orthorhombic AgAu3 in Pmm2; LDA; N(E) within ~0.2 eV of E_F: 0.324 states/eV per atom; ⟨v_F⟩: 10.94 10⁵ m/s
white tin (Sn), -0.8% biaxial strain in the (100) plane; r²SCAN; N(E) within ~0.2 eV of E_F: 0.440 states/eV per atom; ⟨v_F⟩: 13.33 10⁵ m/s; strain energy E_s: 0.836 meV atom⁻¹; mean biaxial stress (tension positive): -0.640 GPa
tetragonal GaInAl2 in P4/mmm; SG4 (remark: doubtful); N(E) within ~0.2 eV of E_F: 0.402 states/eV per atom; ⟨v_F⟩: 11.95 10⁵ m/s
hexagonal CuAu2Y3Mg3 in P-62m, +1.2% biaxial strain in the (11-20) plane; r²SCAN; N(E) within ~0.2 eV of E_F: 0.721 states/eV per atom; strain energy E_s: 1.977 meV atom⁻¹; mean biaxial stress (tension positive): 1.193 GPa